Compound & Symmetry & Case & Method & Remark & Result \\
\hline
Tl2Ra2O5 & Pbam & - & DFT (r2SCAN) & the crystal is unstable & energy required to liberate one O2 molecule 2.17 eV per molecule \\
tetragonal Ba1 Fe2 Nd1 O5 & P4/mmm & - & r²SCAN+U & the crystal is unstable & energy required to liberate one O2 molecule 5.69 eV per molecule \\
Ag2O3 & Fdd2 & - & DFT (r2SCAN) & the crystal is unstable & energy required to liberate one O2 molecule -0.80 eV per molecule \\
rhombohedral Ca1 O6 Sr3 Ti1 & R-3c & species: O2 & DFT (r2SCAN) & - & energy required to liberate one O2 molecule 11.38 eV per molecule; first-stage gravimetric O2 release capacity 6.0 % \\
cubic Ag3 O4 Sr1 & Pm-3n & - & DFT (r2SCAN) & - & energy required to liberate one O2 molecule 1.12 eV per molecule; first-stage gravimetric O2 release capacity 6.7 % \\
KLi3PbO4 & I4/m & - & DFT (r2SCAN) & the crystal is unstable & energy required to liberate one O2 molecule 1.20 eV per molecule \\